First-principles data

r2SCAN gives VZn (P21/m) a states at the Fermi level per eV per atom of its element (V 3d) of 0.85 and a states at the Fermi level per eV per atom of its element (Zn 3d) of 0.012.
r²SCAN+rVV10 gives Cs3LuAs2S8 (P-1) a mean Bader charge (Cs) of 0.83 e, a mean Bader charge (Lu) of 2.02 e, a mean Bader charge (As) of 1.20 e and a mean Bader charge (S) of -0.86 e.